First-principles data

At the PBEsol level, AuMg2Pt9 in P4/mmm shows an E_f of -0.37 eV atom⁻¹.